First-principles data

Compound & Symmetry & Method & Unit cell volume (Z = 1) [Å³] \\
\hline
YAlSi & P-6m2 & r2SCAN+rVV10 & 59.79 \\
triclinic PdPt₈Sn₇S₈ & P1, No. 1 & r2SCAN meta-GGA & 462.7 \\